Simulation summary

At the DD-RSH-CAM level, substitutional tungsten on the niobium site (WNb) in sulvanite copper niobium sulfide shows a transition level above valence band (+1/0) of 1.93 eV, a transition level below conduction band (+1/0) of 1.30 eV, a transition level above valence band (0/-1) of 2.99 eV and a transition level below conduction band (0/-1) of 0.24 eV.